DFT results

Ba$_{5}$Au$_{2}$O$_{8}$ (I4/mmm) by r2SCAN → highest lattice vibrational frequency 579 cm^-1, frequency of the uppermost LO branch as q → 0 571 cm^-1, first moment of the normalized phonon density of states 241 cm^-1, Debye temperature from the first moment of the phonon density of states 462 K, widest gap in the phonon density of states 26 cm^-1, vibrational energy at 0 K 44.8 meV/atom